First-principles data

- amorphous Sc2O3, Zr on Sc's site, mean over sites: HSE (remark: this method failed its lab check; a learned potential made the glass) effective correlation energy U for charge state 0 0.29 eV
- cubic Ag7Ge (Fm-3m): GFN1-xTB (tight binding) lowest ω_opt(Γ) (< 0 if imaginary) 30.94 cm⁻¹
- tetragonal YScNb2Ge2 (P4mm): GGA-PBEsol (remark: doubtful: the cell is unstable against strain in DFT) stiffness matrix element C11 111.9 GPa, stiffness matrix element C12 157.7 GPa, stiffness matrix element C13 70.65 GPa, stiffness matrix element C33 207.6 GPa, stiffness matrix element C44 62.79 GPa
- monoclinic Cu2ZnSiTe2S2 (C2), mobile electrons: HSE06 with spin–orbit coupling (S²σ/τ)_max at T = 300 K subject to abs(S) ≥ 100 μV/K 5.7 ×10¹⁰ W/(m K² s), (S²σ/τ)_max at T = 600 K subject to abs(S) ≥ 100 μV/K 18 ×10¹⁰ W/(m K² s), (S²σ/τ)_max at T = 900 K subject to abs(S) ≥ 100 μV/K 41 ×10¹⁰ W/(m K² s)
- tetragonal SrPdCuSb2 (P4/nmm): r²SCAN interband part of Im ε(ω) at a photon energy of 0.5 eV 68, interband part of Im ε(ω) at a photon energy of 0.75 eV 31, interband part of Im ε(ω) at a photon energy of 1 eV 22, interband part of Im ε(ω) at a photon energy of 1.25 eV 15, interband part of Im ε(ω) at a photon energy of 1.5 eV 8.6, interband part of Im ε(ω) at a photon energy of 2 eV 4.8
- 6H-perovskite Ba3LaIr2O9, (110) surface, top layer Ba2O (out of Ba2Ir2O), then O, a half layer of O, 2 Ir (out of Ba2Ir2O) and 2 O: r²SCAN E_surf 1.2 J/m²
- rhombohedral ZnGe(SO4)3 (R3c): r²SCAN (remark: signs depend on the cell's orientation) r33^ion -0.19 pm/V, r22^ion 0.07 pm/V, r13^ion 0.29 pm/V, r51^ion -0.16 pm/V
- orthorhombic LaZrPt (Pnma): r²SCAN total magnetic moment per atom 0.0 μB/atom
- tetragonal FeCo2 (I4/mmm): r²SCAN Fe local moment 2.89 μ_B, Co local moment 1.89 μ_B
- trigonal SnZr3CGe3 (P3m1): r²SCAN lowest ω_opt(Γ) (< 0 if imaginary) -76.81 cm⁻¹
- TlGaHfBr6 (P-31c): r2SCAN+rVV10 calculated smallest direct gap 2.69 eV, calculated E_gap with SO coupling 2.49 eV
- C6H12CaO12Zn (C2/c): r2SCAN+rVV10 Vzz(Ca) -1.89 ×10²¹ V/m², EFG asymmetry (Ca) 0.39, modulus of the calcium nuclear quadrupole coupling e²Qq/h 1.87 MHz, highest NQR transition frequency for Ca 0.394 MHz, Vzz(Zn) -2.57 ×10²¹ V/m², EFG asymmetry (Zn) 0.16
- monoclinic K2Ba3Cu2Sb2S10 (C2/m): HSE calculated electronic band gap 2.2 eV
- MgMn5Se6 (C2/m): r²SCAN closest Mn–Se contact distance 2.70 Å, closest Mg–Se contact distance 2.72 Å
- tetragonal Ag2MgSiTe4 (I-42m): HSE calculated smallest direct gap 1.43 eV, calculated E_gap with SO coupling 1.20 eV, calculated Eg^dir (with SOC) 1.20 eV
- orthorhombic NbIrSe4 (Pmn21): r2SCAN+rVV10 bulk elastic modulus 45 GPa